At the r²SCAN level, hexagonal Li3Sb shows a unit cell volume (8 atoms) of 158.9 Å³ and a volume per atom of 19.87 Å³. According to GGA-PBE, Zr2V3Au3 [P63/mcm] has a unit cell volume of 296.2 Å³ and a number of formula units Z of 2. According to SevenNet-l3i5+D3(BJ) (machine-learned potential), RbYO2 [R-3m] has a unit cell volume (hexagonal axes) of 205.9 Å³, a number of atoms in the cell of 12 and a volume per atom of 17.16 Å³. According to BEEF-vdW, VPtGa [P-62m] (remark: doubtful) has a unit-cell volume of 133.6 Å³, a number of formula units Z of 3 and a volume per atom of 14.84 Å³. According to r2SCAN+rVV10, PbSe [I41/amd] has a volume of the conventional unit cell (32 atoms) of 924.8 Å³. At the r²SCAN level, Ti5Pt3 [Im-3m] shows a volume of the unit cell (Z = 2) of 250.0 Å³. At the GGA-PBEsol level, MnPdAu4Ni6 [Pmm2] shows a volume of the unit cell of 159.5 Å³ and a number of atoms in the cell of 12. According to SevenNet-l3i5 (machine-learned potential), Al2B2As3Sb [Cm] has a cell volume V (16 atoms) of 311.9 Å³. At the PW91 level, TlCrS2 [R3m] shows a cell volume (hexagonal axes, Z = 3) of 267.3 Å³. At the HSE level, MoIr2Zn [P4/mmm] shows a unit cell volume (Z = 1) of 56.47 Å³. According to GGA-PBEsol, CdAg2Sn [Fm-3m] has a cell volume of 313.8 Å³ and a number of formula units Z of 4. At the AM05 level, aluminate sodalite Ca4Al6WO16 [I-43m] shows a unit cell volume of 828.9 Å³, a number of formula units Z of 2 and a volume per atom of 15.35 Å³. At the HSE level, SrFeRhP2 [I-4m2] shows a cell volume of 172.5 Å³, a number of atoms in the cell of 10 and a volume per atom of 17.25 Å³. At the GGA-PBE level, MnCoPd2 [Pmmm] shows a cell volume V (4 atoms) of 56.36 Å³. According to DFT-LDA, Pb2Ge2STe3 [R3m] has a cell volume V (hexagonal axes) of 652.9 Å³ and a number of atoms in the cell of 24. At the GGA-PBEsol level, NaLuO2 [C2/m] shows a unit cell volume of 711.2 Å³ and a number of atoms in the cell of 56.